Computed values

Cr4TlGa [P4/nmm, No. 129] by DFT (LDA) (remark: doubtful: it includes the strain energy of another functional's geometry) -> formation enthalpy 0.38 eV/atom
L-SbOF [Pnma, No. 62], hole transport by r²SCAN + SOC -> maximum PF/τ at room temperature 6.5 ×10¹⁰ W/(m K² s), maximum PF/τ at 600 K 16 ×10¹⁰ W/(m K² s), maximum PF/τ at 900 K 27 ×10¹⁰ W/(m K² s)
C6H6Cl2N2OPd [P21/c, No. 14] by r²SCAN+rVV10 -> average Bader volume of Pd 18.0 Å³, average Bader volume of C 10.3 Å³, average Bader volume of O 16.2 Å³, average Bader volume of N 11.2 Å³, average Bader volume of H 5.3 Å³, average Bader volume of Cl 29.7 Å³
HfVO4 [C2/m, No. 12] by r²SCAN+U -> compression modulus 152 GPa
Li4Mn2Ti3V3O16 [P1, No. 1] by r²SCAN+U -> highest spin moment in any atom-centred sphere 4.14 μ_B
ZnTe (100) [F-43m] with a FePd (001) [P4/mmm] overlayer by r²SCAN+rVV10 with HSE06 band edges (remark: this method failed a lab check: a barrier's change between two metals on one substrate) -> n-type Schottky barrier height 1.59 eV, p-type Schottky barrier height 0.44 eV
C11H13ClN2O2 [P21] by r²SCAN+rVV10 -> conduction-band effective mass 1.90 m₀
Sr2O(CN2) [R-3m, No. 166] by DFT-r2SCAN -> avg. on-site spring constant k of Sr 115 N/m, avg. on-site spring constant k of C 868 N/m, avg. on-site spring constant k of O 75 N/m, avg. on-site spring constant k of N 490 N/m
Hf2MnRh [P4/mmm, No. 123], [110] axis strained uniaxially by -1.6% by DFT-HSE06 -> theoretical band-gap energy 0.00 eV
BeSiAsP [I212121, No. 24], oxygen-on-phosphorus substitution by r²SCAN with HSE06 band edges -> charge-state transition level (+1/−1) referenced to the VBM 1.16 eV, charge-state transition level (+1/−1) under the CBM 0.36 eV
Ti4InGeC2 [P-6m2] by DFT-r2SCAN -> C11 307 GPa, C12 80.1 GPa, C13 72.7 GPa, C33 290 GPa, C44 108 GPa
ordered Rb0.8Na0.2I [R-3m, No. 166] by r²SCAN+rVV10 shifted to the HSE06 gap -> long-wavelength refractive index 1.73, electronic dielectric constant 2.99, n(589 nm) 1.77, birefringence Δn at long wavelengths 0.004, birefringence at 589 nm 0.005, Abbe number Vd 27
ordered Rb0.5Li0.5PuSe2 [Cmcm, No. 63] by r²SCAN+rVV10 -> hole effective mass along the a axis 2.0 m₀, mh* along c 3.9 m₀
CsInI4 [P21/c, No. 14] by r²SCAN+rVV10 -> C44 3.6 GPa, C55 4.6 GPa, C66 3.4 GPa, C15 3.2 GPa, C25 -0.5 GPa, C35 -2.1 GPa
Ag3BO3 [R-3c], O vacancy by r²SCAN with HSE06 band edges (remark: further charges may be stable) -> charge-state transition level (+2/0) referenced to the VBM 1.07 eV, charge-state transition level (+2/0) under the CBM 1.14 eV
Ag2GaTe3 [Cc] by r²SCAN+rVV10 -> elastic shear modulus 9.1 GPa, E 25.9 GPa, Poisson's ratio 0.41, D_calc 6.13 g/cm^3, K 49.5 GPa, universal anisotropy factor AU 2.1
VFe4Co [P4/mmm, No. 123] by DFT-r2SCAN -> volume-normalized absorption cross section of a small nanosphere in water (400–700 nm) 11 μm²/μm³, volume-normalized absorption cross section of a small nanosphere in water (700–1350 nm) 5.1 μm²/μm³
talc-1A (Mg3Si4O10(OH)2), at T = 300 K by r²SCAN+rVV10 -> third-order force as a percentage of the second-order force for classical thermal displacements 14
Ga6Al2Se5S3 [P3m1], +1.5% biaxial strain in the (0001) plane by HSE06+D3 -> theoretical band-gap energy 1.80 eV
AgAu4 [I4/m, No. 87], (231) face by DFT-r2SCAN -> surface energy σ 0.98 J/m²
K6ZnGa4Ge17Si12 [F-43m, No. 216] by DFT-r2SCAN -> volume 22.2 Å^3/atom
KDyS2 [R-3m, No. 166], missing sulfur atom by r²SCAN+rVV10 with HSE06 band edges (remark: further charges may be stable) -> zero-phonon line for hole capture in charge state +1 1.80 eV, Franck–Condon shift for hole capture at charge +1 0.79 eV, mean phonon energy Eph for capture of a hole by the +1 charge state 21 meV, lower bound to the Huang-Rhys S factor for hole capture at a centre in charge state +1 36.6, classical barrier ΔEb for non-radiative hole capture in the +1 charge state 0.33 eV, free-to-bound emission peak (radiative hole capture, initial q = +1) 1.02 eV
ordered Pb2CdS1.5Se1.5 [C2/m, No. 12], [010] axis strained uniaxially by +2.25% by DFT-PBEsol -> theoretical minimum direct band gap 0.339 eV
P-421c Pd4Se(100) on I4/mmm HfH2(101) by r²SCAN+rVV10 -> ideal work of separation (W_sep) 3.44 J/m², shortest distance across the interface 1.81 Å, contact potential Vc 1.08 eV
La5Sn3Cl [P63/mcm] by DFT-r2SCAN -> ε′(633 nm) 6.6, imaginary part of the dielectric function at 633 nm 14
Sr3Cr2NbO9 [P-3m1, No. 164] by r²SCAN + SOC -> anisotropy constant K 0.36 MJ/m³, magnetocrystalline anisotropy energy 0.20 meV per magnetic atom
ordered Zr4Al0.5In0.5 [P4/m, No. 83] by r²SCAN+SOC -> near-Fermi-level density of states (DOS, window half-width ≈ 0.2 eV) 1.002 states/eV per atom
ilmenite CdTiO3 by r²SCAN shifted to the HSE06 gap -> refractive index for 589 nm light polarised normal to the c axis 2.28, n (E ∥ c, λ = 589 nm) 2.17
Ba2LiAuAs2 [P-6m2] by SevenNet-0 (machine-learned potential) -> elastic stiffness constant C44 17.65 GPa, Hill-averaged Poisson ratio 0.302, polycrystalline longitudinal sound velocity 3.291 km s⁻¹, transverse elastic wave velocity in the polycrystal 1.753 km s⁻¹, elastic Debye temperature θD 192.2 K
Ta2Nb5Pt [I4/mmm] by DFT-r2SCAN -> volume 17.5 Å^3/atom
LiSrAlSb2 [P3m1, No. 156] by r²SCAN+rVV10 shifted to the HSE06 gap -> long-wavelength refractive index 3.27, electronic dielectric constant 10.7, n(589 nm) 3.87, birefringence Δn at long wavelengths 0.012, birefringence at 589 nm 0.471, direct absorption edge (α = 1 μm⁻¹) 0.88 eV
spinel CoFe2O4 [Fd-3m, No. 227] by r²SCAN+U and HSE06 -> electronic dielectric constant 5.11, ionic dielectric constant ε_ion 10.6, refraction index 2.26, double refraction 0.000, reflectance R (hν < Eg) 0.149, electronic polarizability volume 10.4 Å³ per formula unit; vs measured: refractive index = 2.48 (at 589 nm)